Li5ReN4 [Pmmn], Tc substituting for Re, on 1 of 4 sublattice sites by DFT-r2SCAN (remark: doubtful: two programs disagree under PBEsol) => average distance from the impurity site to the 4 nearest atoms 1.803 angstrom
tellurium dioxide [P212121], Si substituting for Te, on 1 of 8 sublattice sites by DFT-PBEsol => average distance from the impurity site to the 4 nearest atoms 1.644 angstrom, relative change in volume per atom 4.583 %